First-principles data

CaIn2O4 in I4/mmm; r2SCAN meta-GGA; a-axis lattice constant 3.175 angstrom; cell length c 18.17 angstrom; calculated density 6.049 g/cm³; mean nearest-neighbor separation 2.132 angstrom
CaAg2Zn2 in I4/mmm; r2SCAN meta-GGA; optical reflectivity R at 450 nm 80 %; optical reflectivity R at 550 nm 83 %; optical reflectivity R at 633 nm 83 %; optical reflectivity R at 650 nm 83 %
AsCuIn2Te2 in I-4m2; HSE06 + spin-orbit coupling; Seebeck coefficient S (undoped, DOS scattering, 300 K) -738 μV/K; Seebeck coefficient S (undoped, DOS scattering, 600 K) -361 μV/K; Seebeck coefficient S (undoped, DOS scattering, 900 K) -236 μV/K
CeCs2S6Sm2 in C2/m; r²SCAN+rVV10; density of states effective mass for electrons 33 m0; effective density of states at the conduction band edge at 300 K 4.8e+21 cm^-3; gap to the next-higher conduction band 0.15 eV; hole mass 2.0 m0; density of states effective mass of holes 3.9 m0; VB effective density of states at 300 K 1.9e+20 cm^-3
S2Se4Zr3 in R3; MN12-L; electron band mass 0.63 m0
CoGa4Ir2Y in R-3m; r2SCAN meta-GGA; principal EFG component Vzz at the Y site 0.76 ×10²¹ V/m²; ηQ(Y) 0.24; principal EFG component Vzz at the Co site -0.43 ×10²¹ V/m²; ηQ(Co) 0.36; magnitude of e²qQ/h at the Co site 4.40 MHz; highest NQR transition frequency for Co 0.930 MHz
CsAg2Cl3 in Immm; r²SCAN+rVV10; density of states effective mass for electrons 0.37 m0; effective density of states at the conduction band edge at 300 K 5.7e+18 cm^-3; gap to the next-higher conduction band 2.19 eV; hole mass 1.1 m0; density of states effective mass of holes 3.4 m0; VB effective density of states at 300 K 1.6e+20 cm^-3
ScWF6 in R-3; r²SCAN+U; Sc-projected mean phonon frequency 314 cm⁻¹; W-projected mean phonon frequency 161 cm⁻¹; F-projected mean phonon frequency 288 cm⁻¹
AlGaTe4Zn in I-4; r²SCAN+rVV10; Al–Te nearest-neighbor distance 2.63 angstrom; Ga–Te nearest-neighbor distance 2.63 angstrom; Zn–Te nearest-neighbor distance 2.65 angstrom
F6GaGeTl in C2; r²SCAN shifted to the HSE06 gap; n(0) 1.60; ε_inf 2.57; n(589 nm) 1.63; Δn (long-wavelength limit) 0.025; birefringence at 589 nm 0.027; Abbe no. 35
O4Sn2Ti in P42/mbc, oxygen self-interstitial, at the defect's most favorable μ limit; r²SCAN with HSE06 band edges (remark: further charges may be stable); formation energy with the Fermi level at midgap 2.02 eV
AlPt2Sr2 in Immm; r2SCAN meta-GGA; optical reflectivity R at 450 nm 44 %; optical reflectivity R at 550 nm 54 %; optical reflectivity R at 633 nm 54 %; optical reflectivity R at 650 nm 55 %
In2S3SeZn in P1, conduction-band electrons; r²SCAN + spin-orbit coupling; Seebeck coefficient α for a doping density of 1e+18/cm³ at 900 K -438 μV/K; Seebeck coefficient α for a doping density of 1e+19/cm³ at 900 K -246 μV/K; Seebeck coefficient α for a doping density of 1e+20/cm³ at 900 K -94 μV/K
Au3Fe2Ge in P63/mmc, lattice fixed to that of Fe2Cu3Ge; DFT (PBEsol); mean nearest-neighbor separation 2.458 angstrom; average distance from the Au site to its 12 nearest neighbors 2.550 angstrom
BaO6V2 in Pbcn; r2SCAN meta-GGA; formation enthalpy -2.79 eV atom⁻¹ [experiment: BaO6V2 (C222): formation enthalpy -2282 kJ/mol (298 K)]
BaPtSiZn2 in I4mm; HSEsol+SOC; average volume per atom 20.1 Å3/atom
MnO6RuTl in P312; r2SCAN meta-GGA; formation enthalpy -1.32 eV atom⁻¹
Ir2Co8NiRh in C2; r2SCAN meta-GGA; magnetic moment per atom 1.45 μB/atom
CoF6NiSr in P-31c; r²SCAN+U; square root of the per-axis mean-square displacement (MSD) of Sr at 0 K 0.042 angstrom; square root of the per-axis mean-square displacement (MSD) of Ni at 0 K 0.043 angstrom; square root of the per-axis mean-square displacement (MSD) of Co at 0 K 0.044 angstrom; square root of the per-axis mean-square displacement (MSD) of F at 0 K 0.066 angstrom
GaIn2N3 in Pm; r2SCAN meta-GGA (remark: doubtful: the gap is so narrow that the bands may be inverted); electron band mass 0.04 m0
BaCN2 in R-3c; HSE06 hybrid DFT; calculated smallest direct gap 3.27 eV
C12H8N2O6S in Pmn21; r²SCAN+rVV10 shifted to the HSE06 gap; photon energy hν at the 1 per micron onset of direct absorption 3.96 eV; calculated offset of the absorption onset above the band gap 0.04 eV; photon energy hν at the 10 per micron onset of direct absorption 4.12 eV; α_direct at λ = 589 nm 0.00 per μm; theoretical maximum power conversion efficiency of a 0.5 μm thick solar cell from direct absorption 0.0 %
NaYbP2S6 in P-1; rev-vdW-DF2; average volume per atom 22.1 Å3/atom
Fe(110) on Ga2O3(01−12) (corundum structure); r²SCAN+rVV10 with HSE06 band edges; ΦBn 1.22 eV
Te3V2 in P-1; r2SCAN meta-GGA; magnetic moment per atom 0.81 μB/atom
Au3CoCu2Sn6 in C2/m; r²SCAN+rVV10; formation enthalpy -0.07 eV atom⁻¹
IrZr2(101) surface in I4/mcm, t_film = 10.6 Å; DFT-LDA; work function 3.98 eV
LaNi5Sn in P63/mmc, neutral Ni vacancy, site 2d at 1/3 2/3 0.75, Ni-rich; r2SCAN meta-GGA; unrelaxed defect formation energy 0.64 eV; Δμ_tot 1.1 μ_B
Rb2S3V in C2/m; r²SCAN+rVV10; ⟨q_Bader⟩(Rb) 0.83 e; ⟨q_Bader⟩(V) 1.50 e; ⟨q_Bader⟩(S) -1.05 e
bismuth oxyiodide (001)/Bi2OS2 (001) stack; r²SCAN+rVV10; work of separation W_sep 0.320 J/m^2; shortest nearest-neighbor distance across the interface 3.70 angstrom; interface dipole potential step ΔV -0.239 eV
KO3PtSr in C2/m; r2SCAN meta-GGA; partial DOS of Sr 4d states at EF per eV and Sr atom 0.056; partial DOS of Pt 5d states at EF per eV and Pt atom 1.08; partial DOS of O 2p states at EF per eV and O atom 0.49
Br6NaPuTl in P-31c; r²SCAN+rVV10; average volume per atom 35.5 Å3/atom